Computed values

- Mg8Cd8Zn15SiTe32 (space group P-4, #81): HSEsol computed electronic band gap E_g with SOC included 1.13 eV, mass density 5.20 g/cm^3, energy above the lowest-energy combination of other phases 43 meV per atom